Simulation summary

Hg2SeS (P3m1) by r2SCAN+rVV10 => αs (opaque sample) 73 %, light transmittance τv of a 10 nm layer 59 %, width of the energy range where the principal components of Re ε differ in sign 0.00 eV, average interband ε₂ between 800 and 2500 nm 3.3
YCu2O4 (C2/c) by DFT-r2SCAN => hull distance 0.0 meV per atom, atomization energy per atom 5.23 eV atom⁻¹, crystal density 6.13 g cm⁻³